Computed values

PET-OMat-S+D3(BJ) (machine-learned potential) predicts that Au2InGaSe4 (space group I-4) has a cell volume of 416.7 Å³, a number of atoms in the cell of 16 and a volume per atom of 26.04 Å³.
HSE06 gives Sr2CaBN3 (space group P4/mmm, tetragonal) a volume of the conventional unit cell of 115.9 Å³ and a number of atoms in the cell of 7.
PET-OMat-S (machine-learned potential) predicts that Fe3MnB2 (space group Fmm2, orthorhombic) has a volume of the unit cell (24 atoms) of 216.5 Å³.
PET-OMat-S (machine-learned potential) gives NbNi3Ge2 (space group P6_3/mmc, hexagonal) a unit cell volume of 158.4 Å³ and a number of formula units Z of 2.
r2SCAN predicts that FeCuAl2 (space group Fm-3m, cubic) has a conventional cell volume of 201.3 Å³, a number of formula units Z of 4 and a volume per atom of 12.58 Å³.
r2SCAN predicts that CdAl4Sb4S (space group I-4, tetragonal) has a volume of the unit cell of 563.0 Å³ and a number of formula units Z of 2.
HSE06+D3 predicts that PF3 (space group R-3, rhombohedral) has a unit cell volume (hexagonal axes, 72 atoms) of 1351 Å³.
BEEF-vdW gives ScPdGa (space group P-6m2, hexagonal) a unit cell volume (Z = 1) of 53.72 Å³.
HSE06 predicts that Be2HgZnSe4 (space group P3m1, trigonal) has a unit cell volume of 171.1 Å³ and a number of formula units Z of 1.
optB86b-vdW gives Fe2Ge3 (space group P-4c2, tetragonal) a unit cell volume of 270.4 Å³ and a number of atoms in the cell of 20.
r2SCAN gives CuZnAl2 (space group R-3m, rhombohedral) a cell volume V (hexagonal axes, 12 atoms) of 172.1 Å³.
PBE+D3(BJ) predicts that WTaS3Se (space group P3m1, trigonal) has a unit cell volume of 112.3 Å³ and a number of atoms in the cell of 6.
r2SCAN gives LiBeSb (space group P63mc) a unit cell volume (6 atoms) of 101.5 Å³.
r2SCAN predicts that VPdCoNi (space group Pmmm, orthorhombic) has a cell volume of 47.72 Å³ and a number of atoms in the cell of 4.
LDA predicts that InAlN2 (space group P3m1, trigonal) has a unit cell volume of 100.6 Å³ and a number of formula units Z of 2.
r2SCAN gives AgCuIn2Te4 (space group I-42m) a unit cell volume (Z = 2) of 513.3 Å³.
r2SCAN gives RbNa2ScF6 (space group R3, rhombohedral) a volume of the conventional unit cell (hexagonal axes, Z = 3) of 442.8 Å³.
PBEsol predicts that Ca2MoRuO6 (space group C2/m, monoclinic) has a volume of the conventional unit cell (20 atoms) of 218.2 Å³.
rev-vdW-DF2 predicts that TaSn3S7Te (space group P3m1, trigonal) has a unit cell volume of 269.4 Å³ and a number of atoms in the cell of 12.
PET-MAD-S 1.6 (machine-learned potential) gives Ag4Ge2S4TeSe (space group Cm) a cell volume V (24 atoms) of 586.2 Å³.
r2SCAN predicts that TiCoGa (space group R3m) has a cell volume (hexagonal axes) of 253.3 Å³ and a number of atoms in the cell of 18.
r2SCAN+rVV10 gives As2Te3O11 (space group P-1, triclinic) a volume of the unit cell (Z = 2) of 463.7 Å³.
r2SCAN predicts that V4Mo (space group R-3m) has a cell volume (hexagonal axes) of 205.4 Å³ and a number of formula units Z of 3.
HSE06 gives BaPdGa (space group P21/c) a volume of the unit cell of 333.1 Å³, a number of atoms in the cell of 12 and a volume per atom of 27.76 Å³.